{"formula": "Na2AgCuF8", "sg": "P-1", "xc": "r²SCAN + SOC", "SOC-induced valence-band spin splitting [meV]": 0.00, "spin-splitting parameter α of the valence band [eV Å]": 0.00, "conduction band spin-splitting energy [meV]": 0.00, "SOC-induced spin-splitting parameter α (conduction band) [eV Å]": 0.00}
{"formula": "alpha'-Sr2SiO4", "sg": "Pnma", "xc": "r²SCAN + SOC", "SOC-induced valence-band spin splitting [meV]": 0.00, "spin-splitting parameter α of the valence band [eV Å]": 0.00, "conduction band spin-splitting energy [meV]": 0.00, "SOC-induced spin-splitting parameter α (conduction band) [eV Å]": 0.00}
{"formula": "CsK2InBr6", "sg": "#146", "xc": "r²SCAN + SOC", "SOC-induced valence-band spin splitting [meV]": 37, "spin-splitting parameter α of the valence band [eV Å]": 0.18, "conduction band spin-splitting energy [meV]": 0.00}
{"formula": "NaNbO3", "sg": "R3c", "xc": "r²SCAN + SOC", "SOC-induced valence-band spin splitting [meV]": 0.00, "conduction band spin-splitting energy [meV]": 33, "SOC-induced spin-splitting parameter α (conduction band) [eV Å]": 0.09}
{"formula": "Ba2BiInSe5", "sg": "#36", "xc": "r²SCAN + SOC", "SOC-induced valence-band spin splitting [meV]": 23, "conduction band spin-splitting energy [meV]": 0.00, "SOC-induced spin-splitting parameter α (conduction band) [eV Å]": 0.22}
{"formula": "AgHg2GaF8", "sg": "#12", "xc": "r²SCAN + SOC", "SOC-induced valence-band spin splitting [meV]": 0.00, "spin-splitting parameter α of the valence band [eV Å]": 0.00, "conduction band spin-splitting energy [meV]": 0.00, "SOC-induced spin-splitting parameter α (conduction band) [eV Å]": 0.00}
{"formula": "Rb2ZrW3O12", "sg": "R-3m", "xc": "r²SCAN + SOC", "SOC-induced valence-band spin splitting [meV]": 0.00, "spin-splitting parameter α of the valence band [eV Å]": 0.00, "conduction band spin-splitting energy [meV]": 0.00, "SOC-induced spin-splitting parameter α (conduction band) [eV Å]": 0.00}
{"formula": "Rb3Mg2CdCl9", "sg": "#164", "xc": "r²SCAN + SOC", "SOC-induced valence-band spin splitting [meV]": 0.00, "spin-splitting parameter α of the valence band [eV Å]": 0.00, "conduction band spin-splitting energy [meV]": 0.00, "SOC-induced spin-splitting parameter α (conduction band) [eV Å]": 0.00}
{"formula": "Ba2BrCl3", "sg": "#115", "xc": "r²SCAN + SOC", "SOC-induced valence-band spin splitting [meV]": 0.00, "conduction band spin-splitting energy [meV]": 0.00}
{"formula": "Ca3(SeO4)(TeO3)2", "sg": "P21", "xc": "r²SCAN + SOC", "SOC-induced valence-band spin splitting [meV]": 0.00, "conduction band spin-splitting energy [meV]": 7}
{"formula": "C12H8Cl3NO2S", "sg": "#2", "xc": "r²SCAN + SOC", "SOC-induced valence-band spin splitting [meV]": 0.00, "spin-splitting parameter α of the valence band [eV Å]": 0.00, "conduction band spin-splitting energy [meV]": 0.00, "SOC-induced spin-splitting parameter α (conduction band) [eV Å]": 0.00}
{"formula": "K6Pd3Br4Cl8", "sg": "#38", "xc": "r²SCAN + SOC", "SOC-induced valence-band spin splitting [meV]": 0.00, "conduction band spin-splitting energy [meV]": 0.00}
{"formula": "SrCu2F8", "sg": "#12", "xc": "r²SCAN + SOC", "SOC-induced valence-band spin splitting [meV]": 0.00, "spin-splitting parameter α of the valence band [eV Å]": 0.00, "conduction band spin-splitting energy [meV]": 0.00, "SOC-induced spin-splitting parameter α (conduction band) [eV Å]": 0.00}
{"formula": "KBiP2S7", "sg": "#14", "xc": "r²SCAN + SOC", "SOC-induced valence-band spin splitting [meV]": 0.00, "spin-splitting parameter α of the valence band [eV Å]": 0.00, "conduction band spin-splitting energy [meV]": 0.00, "SOC-induced spin-splitting parameter α (conduction band) [eV Å]": 0.00}
{"formula": "ScInGeBr6", "sg": "#149", "xc": "r²SCAN + SOC", "SOC-induced valence-band spin splitting [meV]": 60, "spin-splitting parameter α of the valence band [eV Å]": 0.27, "conduction band spin-splitting energy [meV]": 8}
{"formula": "RaSr2Sb2", "sg": "#164", "xc": "r²SCAN + SOC", "SOC-induced valence-band spin splitting [meV]": 0.00, "spin-splitting parameter α of the valence band [eV Å]": 0.00, "conduction band spin-splitting energy [meV]": 0.00, "SOC-induced spin-splitting parameter α (conduction band) [eV Å]": 0.00}